First-principles data

Task: estimate the r2SCAN+SOC result for W3Se2S4 in P3m1 (remark: The undoped crystal's own electrons and holes change the coefficient by 10 μV/K or more up to 10¹⁹ per cm³ at 900 K, and the second set's often at heavier doping and lower temperature too. Those values hang on the gap, and on giving electrons and holes the same relaxation time. r2SCAN usually makes a gap too narrow. HSE06 gives these bands a gap of 1.06 eV).
Answer: intrinsic Seebeck coefficient at 600 K -210 uV/K and intrinsic Seebeck coefficient at 900 K -174 uV/K

Task: estimate the HSE06+SOC result for VCuO4 in Imma, no. 74.
Answer: intrinsic S_aa(900 K) 285 uV/K, intrinsic Seebeck coefficient along the b axis at 900 K 212 uV/K and intrinsic c-axis thermopower at 900 K 962 uV/K

Task: estimate the HSE06+SOC result for CuYBaTe3 in Cmcm, no. 63.
Answer: intrinsic S_aa(600 K) -120 uV/K, intrinsic S_aa(900 K) -137 uV/K, intrinsic Seebeck coefficient along the b axis at 600 K -54 uV/K, intrinsic Seebeck coefficient along the b axis at 900 K -33 uV/K, intrinsic c-axis thermopower at 600 K 287 uV/K and intrinsic c-axis thermopower at 900 K 207 uV/K

Q: What does HSE06+SOC give for SnP3 (tin triphosphide) in R-3m, no. 166?
A: The intrinsic Seebeck coefficient at 300 K is 2 uV/K, the intrinsic Seebeck coefficient at 600 K is 5 uV/K and the intrinsic Seebeck coefficient at 900 K is 7 uV/K.

Task: estimate the HSE06+SOC result for ordered CdTe0.75Se0.25 in Pmm2, no. 25.
Answer: intrinsic S_aa(600 K) -518 uV/K, intrinsic S_aa(900 K) -353 uV/K, intrinsic Seebeck coefficient along the b axis at 600 K -823 uV/K, intrinsic Seebeck coefficient along the b axis at 900 K -544 uV/K, intrinsic c-axis thermopower at 600 K -725 uV/K and intrinsic c-axis thermopower at 900 K -472 uV/K

Task: estimate the r2SCAN+SOC result for SbTeI (antimony telluride iodide) in C2/m, no. 12 (remark: The undoped crystal's own electrons and holes change the coefficient by 10 μV/K or more up to 10¹⁹ per cm³ at 900 K, and the second set's often at heavier doping and lower temperature too. Those values hang on the gap, and on giving electrons and holes the same relaxation time. r2SCAN usually makes a gap too narrow. HSE06 gives these bands a gap of 1.04 eV).
Answer: intrinsic Seebeck coefficient at 600 K -421 uV/K and intrinsic Seebeck coefficient at 900 K -271 uV/K

Task: estimate the HSE06+SOC result for Ga3AsTeSe2 in Cm, no. 8.
Answer: intrinsic Seebeck coefficient at 600 K -402 uV/K and intrinsic Seebeck coefficient at 900 K -294 uV/K

Task: estimate the HSE06+SOC result for CdGa4As4S in R3m.
Answer: intrinsic Seebeck coefficient at 600 K -739 uV/K and intrinsic Seebeck coefficient at 900 K -524 uV/K

Task: estimate the r2SCAN+SOC result for TiGeTe6 in C2/m, no. 12 (remark: The undoped crystal's own electrons and holes change the coefficient by 10 μV/K or more up to 10¹⁹ per cm³ at 600 K and up to 10²⁰ at 900 K, and the second set's often at heavier doping and lower temperature too. Those values, of which some even have their sign reversed, hang on the gap, and on giving electrons and holes the same relaxation time. r2SCAN usually makes a gap too narrow. HSE06 gives these bands a gap of 0.48 eV).
Answer: intrinsic Seebeck coefficient along the least conductive principal axis at 300 K -425 uV/K, intrinsic Seebeck coefficient along the least conductive principal axis at 600 K -251 uV/K and intrinsic Seebeck coefficient along the least conductive principal axis at 900 K -158 uV/K

Task: estimate the r2SCAN+SOC result for HoB2C2 in P4/mbm, no. 127 (remark: The undoped crystal's own electrons and holes change the coefficient by 10 μV/K or more up to 10²¹ per cm³ at 300 K, up to 10²¹ at 600 K and up to 10²¹ at 900 K, and the second set's often at heavier doping and lower temperature too. Those values, of which some even have their sign reversed, hang on the overlap, and on giving electrons and holes the same relaxation time. r2SCAN can close a real gap. In the DFT code and without spin-orbit coupling, HSE06 gives these bands no gap).
Answer: intrinsic Seebeck coefficient at 300 K -5 uV/K, intrinsic Seebeck coefficient at 600 K -10 uV/K and intrinsic Seebeck coefficient at 900 K -13 uV/K

Task: estimate the r2SCAN+SOC result for MgY2Te4 in C2/m, no. 12 (remark: The undoped crystal's own electrons and holes change the coefficient by 10 μV/K or more up to 10¹⁸ per cm³ at 900 K, and the second set's often at heavier doping and lower temperature too. Those values hang on the gap, and on giving electrons and holes the same relaxation time. r2SCAN usually makes a gap too narrow. HSE06 gives these bands a gap of 1.25 eV).
Answer: Seebeck coefficient α (undoped, direction of maximum σ, T = 600 K) -401 uV/K, Seebeck coefficient α (undoped, direction of maximum σ, T = 900 K) -278 uV/K, Seebeck coeff. (intrinsic, 2nd most conductive direction, 600 K) 10 uV/K, Seebeck coeff. (intrinsic, 2nd most conductive direction, 900 K) 7 uV/K, intrinsic Seebeck coefficient along the least conductive principal axis at 600 K 706 uV/K and intrinsic Seebeck coefficient along the least conductive principal axis at 900 K 553 uV/K

Q: What does r2SCAN+SOC give for Rh2BaSi9 in C2/c, no. 15 (remark: The undoped crystal's own electrons and holes change the coefficient by 10 μV/K or more up to 10¹⁹ per cm³ at 300 K, up to 10²⁰ at 600 K and up to 10²⁰ at 900 K, and the second set's often at heavier doping and lower temperature too. Those values hang on the gap, and on giving electrons and holes the same relaxation time. HSE06 gives these bands a gap of 0.33 eV)?
A: The intrinsic Seebeck coefficient along the least conductive principal axis at 300 K is 87 uV/K, the intrinsic Seebeck coefficient along the least conductive principal axis at 600 K is -1 uV/K and the intrinsic Seebeck coefficient along the least conductive principal axis at 900 K is -28 uV/K.

Q: What does HSE06+SOC give for BiTeSe3 in P21/m?
A: The intrinsic Seebeck coefficient at 300 K is -1 uV/K, the intrinsic Seebeck coefficient at 600 K is -1 uV/K and the intrinsic Seebeck coefficient at 900 K is -3 uV/K.

Task: estimate the HSE06+SOC result for Cu2InAlSe4 in I-4.
Answer: intrinsic S_aa(900 K) -575 uV/K and intrinsic c-axis thermopower at 900 K -504 uV/K

Q: What does HSE06+SOC give for Sn3Se2S2 in C2/m, no. 12?
A: The intrinsic Seebeck coefficient at 600 K is -386 uV/K and the intrinsic Seebeck coefficient at 900 K is -293 uV/K.

Q: What does r2SCAN+SOC give for TaCu3Te2Se2 in Cmm2, no. 35?
A: The intrinsic Seebeck coefficient at 900 K is 238 uV/K.

Q: What does r2SCAN+SOC give for PdSO3 in P21/m (remark: The undoped crystal's own electrons and holes change the coefficient by 10 μV/K or more up to 10¹⁹ per cm³ at 900 K, and the second set's often at heavier doping and lower temperature too. Those values hang on the gap, and on giving electrons and holes the same relaxation time. r2SCAN usually makes a gap too narrow. HSE06 gives these bands a gap of 2.38 eV)?
A: The Seebeck coefficient α (undoped, direction of maximum σ, T = 600 K) is -630 uV/K, the Seebeck coefficient α (undoped, direction of maximum σ, T = 900 K) is -494 uV/K, the Seebeck coeff. (intrinsic, 2nd most conductive direction, 600 K) is -698 uV/K, the Seebeck coeff. (intrinsic, 2nd most conductive direction, 900 K) is -510 uV/K, the intrinsic Seebeck coefficient along the least conductive principal axis at 600 K is 948 uV/K and the intrinsic Seebeck coefficient along the least conductive principal axis at 900 K is 683 uV/K.

Task: estimate the r2SCAN+SOC result for CdAg4Ge2S7 in Cc, no. 9 (remark: The undoped crystal's own electrons and holes change the coefficient by 10 μV/K or more up to 10¹⁸ per cm³ at 900 K, and the second set's often at heavier doping and lower temperature too. Those values hang on the gap, and on giving electrons and holes the same relaxation time. r2SCAN usually makes a gap too narrow. HSE06 gives these bands a gap of 1.85 eV).
Answer: Seebeck coefficient α (undoped, direction of maximum σ, T = 900 K) -610 uV/K, Seebeck coeff. (intrinsic, 2nd most conductive direction, 900 K) -584 uV/K and intrinsic Seebeck coefficient along the least conductive principal axis at 900 K -561 uV/K

Q: What does HSE06+SOC give for Mo3Te2Se2S2 in P3m1?
A: The intrinsic Seebeck coefficient at 300 K is 22 uV/K, the intrinsic Seebeck coefficient at 600 K is 15 uV/K and the intrinsic Seebeck coefficient at 900 K is 5 uV/K.

Task: estimate the r2SCAN+SOC result for Cu2Sr4O7 in P21/c, no. 14 (remark: The undoped crystal's own electrons and holes change the coefficient by 10 μV/K or more up to 10¹⁹ per cm³ at 900 K, and the second set's often at heavier doping and lower temperature too. Those values hang on the gap, and on giving electrons and holes the same relaxation time. r2SCAN usually makes a gap too narrow).
Answer: intrinsic Seebeck coefficient along the least conductive principal axis at 600 K -540 uV/K

Q: What does HSE06+SOC give for ScPSe4 in P-1?
A: The Seebeck coefficient α (undoped, direction of maximum σ, T = 900 K) is -19 uV/K, the Seebeck coeff. (intrinsic, 2nd most conductive direction, 900 K) is -878 uV/K and the intrinsic Seebeck coefficient along the least conductive principal axis at 900 K is 328 uV/K.

Q: What does HSE06+SOC give for ordered Sn0.5Ge0.5S in Pmc21, no. 26?
A: The intrinsic S_aa(600 K) is 379 uV/K, the intrinsic S_aa(900 K) is 202 uV/K, the intrinsic Seebeck coefficient along the b axis at 600 K is -330 uV/K, the intrinsic Seebeck coefficient along the b axis at 900 K is -386 uV/K, the intrinsic c-axis thermopower at 600 K is -575 uV/K and the intrinsic c-axis thermopower at 900 K is -378 uV/K.

Q: What does HSE06+SOC give for InLaTe2 in Amm2, no. 38?
A: The intrinsic Seebeck coefficient at 300 K is -364 uV/K, the intrinsic Seebeck coefficient at 600 K is -168 uV/K and the intrinsic Seebeck coefficient at 900 K is -90 uV/K.

Q: What does r2SCAN+SOC give for PdFeHf2Sb2 in I-42d, no. 122 (remark: The undoped crystal's own electrons and holes change the coefficient by 10 μV/K or more up to 10¹⁹ per cm³ at 900 K, and the second set's often at heavier doping and lower temperature too. Those values hang on the gap, and on giving electrons and holes the same relaxation time. HSE06 gives these bands a gap of 1.20 eV)?
A: The intrinsic S_aa(600 K) is -97 uV/K, the intrinsic S_aa(900 K) is -88 uV/K, the intrinsic c-axis thermopower at 600 K is -572 uV/K and the intrinsic c-axis thermopower at 900 K is -422 uV/K.

Task: estimate the r2SCAN+SOC result for NbSe2Cl2 in P-1, no. 2 (remark: The undoped crystal's own electrons and holes change the coefficient by 10 μV/K or more up to 10¹⁸ per cm³ at 900 K, and the second set's often at heavier doping and lower temperature too. Those values hang on the gap, and on giving electrons and holes the same relaxation time. r2SCAN usually makes a gap too narrow. HSE06 gives these bands a gap of 1.87 eV).
Answer: Seebeck coefficient α (undoped, direction of maximum σ, T = 600 K) -1035 uV/K, Seebeck coefficient α (undoped, direction of maximum σ, T = 900 K) -738 uV/K, Seebeck coeff. (intrinsic, 2nd most conductive direction, 600 K) 695 uV/K, Seebeck coeff. (intrinsic, 2nd most conductive direction, 900 K) 440 uV/K, intrinsic Seebeck coefficient along the least conductive principal axis at 600 K 368 uV/K and intrinsic Seebeck coefficient along the least conductive principal axis at 900 K 297 uV/K

Q: What does r2SCAN+SOC give for Sn2CaO3 in Pnma, no. 62?
A: The intrinsic Seebeck coefficient at 900 K is -467 uV/K.

Q: What does HSE06+SOC give for In2Ca4N in I41/amd, no. 141?
A: The intrinsic Seebeck coefficient at 300 K is 6 uV/K, the intrinsic Seebeck coefficient at 600 K is 14 uV/K and the intrinsic Seebeck coefficient at 900 K is 22 uV/K.

Task: estimate the r2SCAN+SOC result for Cu4BaAs2 in R-3m, no. 166 (remark: The undoped crystal's own electrons and holes change the coefficient by 10 μV/K or more up to 10²¹ per cm³ at 300 K, up to 10²¹ at 600 K and up to 10²¹ at 900 K, and the second set's often at heavier doping and lower temperature too. Those values, of which some even have their sign reversed, hang on the overlap, and on giving electrons and holes the same relaxation time. r2SCAN can close a real gap).
Answer: intrinsic S_aa(900 K) 13 uV/K, intrinsic c-axis thermopower at 300 K -19 uV/K, intrinsic c-axis thermopower at 600 K -38 uV/K and intrinsic c-axis thermopower at 900 K -53 uV/K

Task: estimate the r2SCAN+SOC result for AgMgInSe3 in Cm (remark: The undoped crystal's own electrons and holes change the coefficient by 10 μV/K or more up to 10¹⁸ per cm³ at 600 K and up to 10¹⁹ at 900 K, and the second set's often at heavier doping and lower temperature too. Those values hang on the gap, and on giving electrons and holes the same relaxation time. r2SCAN usually makes a gap too narrow. HSE06 gives these bands a gap of 1.21 eV).
Answer: Seebeck coefficient α (undoped, direction of maximum σ, T = 600 K) -140 uV/K, Seebeck coefficient α (undoped, direction of maximum σ, T = 900 K) -72 uV/K, Seebeck coeff. (intrinsic, 2nd most conductive direction, 600 K) -547 uV/K, Seebeck coeff. (intrinsic, 2nd most conductive direction, 900 K) -386 uV/K, intrinsic Seebeck coefficient along the least conductive principal axis at 600 K -595 uV/K and intrinsic Seebeck coefficient along the least conductive principal axis at 900 K -416 uV/K

Task: estimate the r2SCAN+SOC result for CuPt-ordered In0.5Ga0.5As (remark: The undoped crystal's own electrons and holes change the coefficient by 10 μV/K or more up to 10¹⁸ per cm³ at 300 K, up to 10¹⁹ at 600 K and up to 10¹⁹ at 900 K, and the second set's often at heavier doping and lower temperature too. Those values, of which some even have their sign reversed, hang on the gap, and on giving electrons and holes the same relaxation time. r2SCAN usually makes a gap too narrow. HSE06 gives these bands a gap of 0.38 eV).
Answer: intrinsic S_aa(300 K) -125 uV/K, intrinsic S_aa(600 K) -89 uV/K, intrinsic S_aa(900 K) -77 uV/K, intrinsic c-axis thermopower at 300 K -173 uV/K, intrinsic c-axis thermopower at 600 K -112 uV/K and intrinsic c-axis thermopower at 900 K -74 uV/K

Q: What does r2SCAN+SOC give for ordered In0.125Ga0.875As in F-43m, no. 216 (remark: The undoped crystal's own electrons and holes change the coefficient by 10 μV/K or more up to 10¹⁸ per cm³ at 900 K, and the second set's often at heavier doping and lower temperature too. Those values hang on the gap, and on giving electrons and holes the same relaxation time. r2SCAN usually makes a gap too narrow. HSE06 gives these bands a gap of 1.00 eV)?
A: The intrinsic Seebeck coefficient at 600 K is -359 uV/K and the intrinsic Seebeck coefficient at 900 K is -227 uV/K.

Q: What does r2SCAN+SOC give for Pb6Se5 in C2/m, no. 12 (remark: The undoped crystal's own electrons and holes change the coefficient by 10 μV/K or more up to 10²⁰ per cm³ at 300 K, up to 10²¹ at 600 K and up to 10²¹ at 900 K, and the second set's often at heavier doping and lower temperature too. Those values, of which some even have their sign reversed, hang on the overlap, and on giving electrons and holes the same relaxation time. r2SCAN can close a real gap. HSE06 gives these bands no gap)?
A: The intrinsic Seebeck coefficient along the least conductive principal axis at 300 K is -68 uV/K, the intrinsic Seebeck coefficient along the least conductive principal axis at 600 K is -92 uV/K and the intrinsic Seebeck coefficient along the least conductive principal axis at 900 K is -93 uV/K.